Computed values

Formula & Space group & Functional & Remark & Magnetic moment [Bohr magnetons per atom] \\
\hline
Ca$_{3}$BeV$_{12}$O$_{32}$ & P1, triclinic & HSE06 & the magnetic order is undecided & 0.04 \\
Ti$_{2}$HgH & P4/nmm, tetragonal & r²SCAN & - & 0.00 \\
MnCu$_{4}$ZnInGa & P4/mmm, tetragonal & TM & - & 0.44 \\
Pb7PdAl16Se16S16 & C2 & HSEsol & - & 0.00 \\
MoCrIr$_{2}$ & I4/mmm, tetragonal & r²SCAN & - & 0.00 \\
Y8SeS3 & R-3m & r2SCAN+rVV10 & - & 0.00 \\
Ti$_{3}$NbMn$_{4}$ & Pmmm, orthorhombic & r²SCAN & - & 0.30 \\
Li$_{4}$CaEuGe$_{2}$ & Pmm2, orthorhombic & r²SCAN & - & 0.00 \\